Calculated properties

Q: What does r2SCAN+rVV10 give for Cs2PaTaTe6 (Fm-3m)?
A: The total magnetic moment is 0.00 μB per formula unit.

Q: What does DFT (r2SCAN) give for SrNi2As2 (I4/mmm)?
A: The magnetic moment is 0.00 μB/formula unit.